Simulation summary

At the GW (G0W0@r²SCAN) level, monoclinic AgP2 (space group P21/c, monoclinic) shows a theoretical direct gap E_g^dir of 1.24 eV, a quasiparticle renormalization factor Z at the VBM of 0.77, a QP weight at the CBM of 0.78, a theoretical E_g^SOC of 1.14 eV and a theoretical minimum direct band gap with spin-orbit coupling of 1.24 eV.
According to DFT-r2SCAN, ZrAuIn (space group F-43m) (-1.5% biaxial strain in the (111) plane) has a theoretical minimum direct band gap of 0.669 eV.
At the DFT-r2SCAN level, orthorhombic Ca2Pt4Ge3 (space group Cmce, orthorhombic) shows an occupation n_5d per Pt atom of 9.1, a normalized first moment of the occupied Pt 5d projected density of states about E_F of -3.78 eV, an occupation n_4s per Ge atom of 1.5, a normalized first moment of the occupied Ge 4s projected density of states about E_F of -9.31 eV, an occupation n_4p per Ge atom of 3.0 and a normalized first moment of the occupied Ge 4p projected density of states about E_F of -4.15 eV.
According to DFT-PBEsol, NbNiSi (space group I4/mmm) has a lowest zone-centre optic mode frequency (negative when imaginary) of 158.1 cm^-1, an e-ph resistivity at room temperature (I ∥ ab) of 33.73 micro-ohm cm, an e-ph resistivity at room temperature (I ∥ c) of 19.70 micro-ohm cm, a dimensionless electron–phonon coupling λ_el-ph of 0.229 and a conduction-electron mean free path at room temperature of 5.990 nm.
At the DFT-r2SCAN level, tetragonal Ba2AuZn7 (space group P-4m2, tetragonal) shows an ε″ (interband, 0.5 eV) of 83, an ε″ (interband, 0.75 eV) of 53, an ε″ (interband, 1 eV) of 35, an ε″ (interband, 1.25 eV) of 28, an ε″ (interband, 1.5 eV) of 25 and an ε″ (interband, 2 eV) of 16.
According to DFT-HSE06, MnGa2I2Br6 (space group C2/m) has a maximum absolute local magnetic moment on Mn (atomic-sphere integration) of 4.55 μB.
According to DFT-HSE06, monoclinic Cs2HgIBr3 (space group P21/m, monoclinic) has a theoretical band gap E_g of 3.4 eV.
At the r²SCAN+rVV10 level, monoclinic K2AgAuS2 (space group C2/m, monoclinic) shows an E above hull of 3 meV/atom, an E_coh per atom of 3.31 eV/atom, a ρ_calc of 4.80 g/cm^3 and a SOC-corrected formation energy of -0.811 eV/atom.